First-principles data

We ran r2SCAN on Al₂Cu₄Zr₃ (C2/m) and found that its CIE 1976 lightness is 75, its color coordinate a* is 4, its CIE b* is 3 and its CIELAB chroma C* is 5.
When GaLaPd₃ (Imma) is calculated with r2SCAN, the CIE 1976 lightness is 78, the color coordinate a* is 1, the CIE b* is 3 and the CIELAB chroma C* is 3.
When Cu₃In₃Sr (Pmmn) is calculated with r2SCAN, the CIE 1976 lightness is 81, the color coordinate a* is 7, the CIE b* is -1 and the CIELAB chroma C* is 7.
When BaMg2RhGa (P4/mmm) is calculated with r2SCAN, the CIE 1976 lightness is 71, the color coordinate a* is 0.00, the CIE b* is -6 and the CIELAB chroma C* is 6.
We ran r2SCAN on Ta3VIr4 (P2/m) and found that its CIE 1976 lightness is 77, its color coordinate a* is -1, its CIE b* is -5 and its CIELAB chroma C* is 5.
When Au₇Pd (Fm3̄m) is calculated with r2SCAN, the CIE 1976 lightness is 82, the color coordinate a* is 3, the CIE b* is 5 and the CIELAB chroma C* is 6.
We ran r2SCAN on Ba₂Ga₅Pt (Cmcm) and found that its CIE 1976 lightness is 77, its color coordinate a* is 2, its CIE b* is 0.00 and its CIELAB chroma C* is 2.
When CuPt₂Zn₆ (C2/m) is calculated with r2SCAN, the CIE 1976 lightness is 83, the color coordinate a* is 1, the CIE b* is 5 and the CIELAB chroma C* is 5.